Computed values

Crystal & Space group & Functional & Remark & Result \\
\hline
TiCuAl2 & Pmn21 & PET-OMAD-S (machine-learned potential) & - & volume of the conventional unit cell (Z = 2) 116.5 Å³; volume per atom 14.56 Å³ \\
Al1 B3 Ga2 N3 P3 & P-62m, #189 & r2SCAN+rVV10 & - & volume of the conventional unit cell 181.2 Å³; number of atoms in the cell 12 \\
B4 Ga2 Hf3 & P-3m1, #164 & revTPSS & - & volume of the conventional unit cell (Z = 1) 114.8 Å³ \\
Lu5 O1 Se4 & I4/mmm, #139 & DFT-PBEsol & - & volume of the conventional unit cell (Z = 2) 400.0 Å³; volume per atom 20.00 Å³ \\
Mo2 Pt1 Rh1 & Cmmm, #65 & rev-vdW-DF2 & - & volume of the conventional unit cell 118.7 Å³; number of atoms in the cell 8 \\
Ag2 Br3 Cl2 Cs3 & I4/mmm, #139 & CHGNet 0.3.0 (machine-learned potential) & - & volume of the conventional unit cell (20 atoms) 780.5 Å³ \\
Ba2HfO4 & I4/mmm & r2SCAN+rVV10 & - & volume of the conventional unit cell (Z = 2) 231.7 Å³; volume per atom 16.55 Å³ \\
Zr2InN & P63/mmc & DFT-r2SCAN & - & volume of the conventional unit cell (Z = 2) 139.8 Å³ \\
Al1 Cu9 Sr2 & Cmmm, #65 & DFT-r2SCAN & - & volume of the conventional unit cell (24 atoms) 385.0 Å³; volume per atom 16.04 Å³ \\
C1 Zr3 & P6₃22, #182 & SevenNet-l3i5 (machine-learned potential) & - & volume of the conventional unit cell (Z = 2) 154.7 Å³; volume per atom 19.34 Å³ \\
perovskite CsCaCl₃ & - & r2SCAN+D4 & - & volume of the conventional unit cell (Z = 1) 156.8 Å³ \\
Bi2 O8 Sb1 V1 & I-4, #82 & mBEEF & - & volume of the conventional unit cell 320.7 Å³; number of formula units Z 2 \\
Janus PtSSe & P3m1 & PBE+D3(BJ) & - & volume of the conventional unit cell (3 atoms) 55.13 Å³ \\
F3 In1 Mg1 & Pm-3m, #221 & r2SCAN+rVV10 & - & volume of the conventional unit cell 66.25 Å³; number of atoms in the cell 5 \\
In1 Ni1 Sb1 Zn1 & P3m1, #156 & DFT-PBEsol & - & volume of the conventional unit cell (Z = 1) 76.71 Å³ \\
C15 TaV2 & Fd-3m & PET-OMAD-S (machine-learned potential) & - & volume of the conventional unit cell 350.1 Å³; number of formula units Z 8 \\
Ga1 Y1 & Cmcm, #63 & DFT-HSE06 & - & volume of the conventional unit cell (Z = 4) 192.8 Å³ \\
S5 Se1 Ta1 V2 & P3m1, #156 & HSE06+D3(BJ) & doubtful & volume of the conventional unit cell 155.9 Å³; number of formula units Z 1; volume per atom 17.33 Å³ \\
H2 O7 Ti3 & C2/m, #12 & MS2 & - & volume of the conventional unit cell 561.1 Å³; number of formula units Z 4 \\
Cd8 Eu1 Hg23 S32 & P-42m, #111 & r2SCAN+rVV10 & - & volume of the conventional unit cell 1645 Å³; number of atoms in the cell 64 \\
Co1 Nb5 Si2 & P-4m2, #115 & DFT-r2SCAN & - & volume of the conventional unit cell (8 atoms) 124.6 Å³; volume per atom 15.57 Å³ \\
MgAgP & F-43m & HSEsol & - & volume of the conventional unit cell 222.0 Å³; number of formula units Z 4; volume per atom 18.50 Å³ \\
MnFeRhGe & F-43m & WC & - & volume of the conventional unit cell (Z = 4) 199.8 Å³; volume per atom 12.49 Å³ \\
Se1 Si1 & P2₁/c, #14 & r2SCAN+rVV10 & - & volume of the conventional unit cell 195.8 Å³; number of atoms in the cell 8 \\
HgZn3SeTe3 & Amm2 & DFT-PBEsol & - & volume of the conventional unit cell 449.1 Å³; number of formula units Z 2 \\
Bi2 La1 O6 Ti1 & R3, #146 & DFT-PBE & - & volume of the conventional unit cell (hexagonal axes) 457.0 Å³; number of atoms in the cell 30 \\
Co3 Li4 Mn1 O8 & C2/m, #12 & DFT-PBE & - & volume of the conventional unit cell (32 atoms) 270.2 Å³ \\
Cr1 In1 O4 & Cmcm, #63 & r2SCAN+U & - & volume of the conventional unit cell (24 atoms) 315.6 Å³; volume per atom 13.15 Å³ \\
K2NbVF6 & I4/m & DFT-PBE & - & volume of the conventional unit cell (20 atoms) 310.6 Å³ \\
Pb4 Se1 Sn1 Te4 & R3m, #160 & DFT (LDA) & - & volume of the conventional unit cell (hexagonal axes) 942.6 Å³; number of atoms in the cell 30; volume per atom 31.42 Å³ \\
HfV5 & P-3m1 & BEEF-vdW & - & volume of the conventional unit cell 89.57 Å³; number of formula units Z 1 \\
Bi6 Ca1 In3 Sr2 & C2/m, #12 & PET-OMat-S (machine-learned potential) & - & volume of the conventional unit cell (Z = 2) 755.7 Å³ \\